Simulation summary

r²SCAN predicts that Sc4ZnC2Sb (No. 187) has a principal EFG component Vzz at the Zn site of -3.36 ×10²¹ V/m², a ηQ(Zn) of 0.00, an absolute value of eQV_zz/h at the zinc nucleus of 9.92 MHz, a highest pure quadrupole resonance frequency of zinc of 2.98 MHz, a principal EFG component Vzz at the C site of 0.50 ×10²¹ V/m² and a ηQ(C) of 0.00. r2SCAN+rVV10 gives Ba2AgSe3 (Cmcm) a principal EFG component Vzz at the Ag site of -2.79 ×10²¹ V/m² and a ηQ(Ag) of 0.24. r2SCAN+rVV10 predicts that BaCuBi (No. 187) has a principal EFG component Vzz at the Ba site of -5.43 ×10²¹ V/m², a ηQ(Ba) of 0.00, an absolute value of eQV_zz/h at the barium nucleus of 31.0 MHz, a highest pure quadrupole resonance frequency of barium of 15.5 MHz, a principal EFG component Vzz at the Cu site of 8.28 ×10²¹ V/m² and a ηQ(Cu) of 0.00. r2SCAN+rVV10 predicts that Tb7MnBr12 (No. 148) has a principal EFG component Vzz at the Mn site of -0.064 ×10²¹ V/m², a ηQ(Mn) of 0.00, an absolute value of eQV_zz/h at the manganese nucleus of 0.512 MHz and a highest pure quadrupole resonance frequency of manganese of 0.154 MHz. r²SCAN gives TlHSeO4 (No. 11) a principal EFG component Vzz at the Se site of -7.01 ×10²¹ V/m² and a ηQ(Se) of 0.90. r²SCAN gives ZrNb3Ir6 (No. 11) a principal EFG component Vzz at the Zr site of -2.49 ×10²¹ V/m², a ηQ(Zr) of 0.52, an absolute value of eQV_zz/h at the zirconium nucleus of 10.6 MHz and a highest pure quadrupole resonance frequency of zirconium of 3.04 MHz. r²SCAN predicts that pyrochlore La2Ti2O7 (Fd-3m) has a principal EFG component Vzz at the La site of -20.7 ×10²¹ V/m², a ηQ(La) of 0.00, an absolute value of eQV_zz/h at the lanthanum nucleus of 103 MHz, a highest pure quadrupole resonance frequency of lanthanum of 22.1 MHz, a principal EFG component Vzz at the Ti site of 1.95 ×10²¹ V/m² and a ηQ(Ti) of 0.00. r2SCAN+U+rVV10 predicts that CsWOBr4 (C2) has a principal EFG component Vzz at the Cs site of -7.84 ×10²¹ V/m², a ηQ(Cs) of 0.73, an absolute value of eQV_zz/h at the cesium nucleus of 0.650 MHz, a highest pure quadrupole resonance frequency of cesium of 0.131 MHz, a principal EFG component Vzz at the W site of 7.24 ×10²¹ V/m² and a ηQ(W) of 0.32. r²SCAN gives La2Pt4AlSn3 (No. 115) a principal EFG component Vzz at the La site of 3.60 ×10²¹ V/m², a ηQ(La) of 0.58, an absolute value of eQV_zz/h at the lanthanum nucleus of 18.0 MHz, a highest pure quadrupole resonance frequency of lanthanum of 3.71 MHz, a principal EFG component Vzz at the Al site of -0.96 ×10²¹ V/m² and a ηQ(Al) of 0.00. r2SCAN+rVV10 gives SrLaAgSe3 (No. 62) a principal EFG component Vzz at the Ag site of -2.35 ×10²¹ V/m², a ηQ(Ag) of 0.86, a principal EFG component Vzz at the Sr site of -2.07 ×10²¹ V/m², a ηQ(Sr) of 0.15, an absolute value of eQV_zz/h at the strontium nucleus of 15.3 MHz and a highest pure quadrupole resonance frequency of strontium of 2.54 MHz. r2SCAN+rVV10 gives C8H9NO6 (No. 7) a principal EFG component Vzz at the N site of 2.63 ×10²¹ V/m², a ηQ(N) of 0.65, an absolute value of eQV_zz/h at the nitrogen nucleus of 1.30 MHz and a highest pure quadrupole resonance frequency of nitrogen of 1.18 MHz. r²SCAN predicts that BiPt2O4 (No. 88) has a principal EFG component Vzz at the Bi site of 21.5 ×10²¹ V/m², a ηQ(Bi) of 0.00, an absolute value of eQV_zz/h at the bismuth nucleus of 220 MHz, a highest pure quadrupole resonance frequency of bismuth of 36.6 MHz, a principal EFG component Vzz at the O site of -6.75 ×10²¹ V/m² and a ηQ(O) of 0.76. r²SCAN gives B33 ZrAl a principal EFG component Vzz at the Zr site of -8.36 ×10²¹ V/m², a ηQ(Zr) of 0.58, an absolute value of eQV_zz/h at the zirconium nucleus of 35.6 MHz, a highest pure quadrupole resonance frequency of zirconium of 10.1 MHz, a principal EFG component Vzz at the Al site of 2.06 ×10²¹ V/m² and a ηQ(Al) of 0.28. r²SCAN predicts that TmPdSn (P-62m) has a principal EFG component Vzz at the Sn site of 8.78 ×10²¹ V/m² and a ηQ(Sn) of 0.70. r2SCAN+rVV10 gives Ge3AsTe6 (No. 11) a principal EFG component Vzz at the As site of -6.23 ×10²¹ V/m², a ηQ(As) of 0.35, an absolute value of eQV_zz/h at the arsenic nucleus of 46.9 MHz and a highest pure quadrupole resonance frequency of arsenic of 23.9 MHz. r²SCAN predicts that LiGeSbO5 (No. 15) has a principal EFG component Vzz at the Li site of 0.24 ×10²¹ V/m², a ηQ(Li) of 0.48, an absolute value of eQV_zz/h at the lithium nucleus of 0.234 MHz, a highest pure quadrupole resonance frequency of lithium of 0.122 MHz, a principal EFG component Vzz at the Ge site of 2.72 ×10²¹ V/m² and a ηQ(Ge) of 0.67.